ScZrGe4 (F-43m) | LDA | unit cell volume (24 atoms) 423.8 Å³
Ag2HgNpO6 (P-1) | r²SCAN | unit cell volume 157.0 Å³ | number of formula units Z 1
BaTi2O5 (C2/m) | r²SCAN | unit cell volume 612.1 Å³ | number of formula units Z 6
BaGe2O5 (C2/m) | PET-OMat-S (machine-learned potential) | unit cell volume (Z = 6) 624.9 Å³
NiAuTe (F-43m) | r²SCAN+rVV10 | unit cell volume 225.6 Å³ | number of formula units Z 4 | volume per atom 18.80 Å³
HfTaGa (P4/nmm) | SevenNet-l3i5 (machine-learned potential) | unit cell volume (6 atoms) 112.1 Å³ | volume per atom 18.68 Å³
Pt2Pd3 (Immm) | GGA-PBEsol | unit cell volume (10 atoms) 145.8 Å³
Sn8TeS7 (Cm) | rev-vdW-DF2 | unit cell volume 828.7 Å³ | number of formula units Z 2 | volume per atom 25.90 Å³
SrPb4Se2S3 (Immm) | HSE06 | unit cell volume (Z = 2) 559.6 Å³
LaNiRuSn2 (P4/nmm) | PET-OMat-S (machine-learned potential) | unit cell volume 213.4 Å³ | number of formula units Z 2
MgZr3P (Pm-3m) | SCAN | unit cell volume 117.7 Å³ | number of atoms in the cell 5
Zr2Se (P63/mmc) | vdW-DF3-opt1 | unit cell volume 127.8 Å³ | number of atoms in the cell 6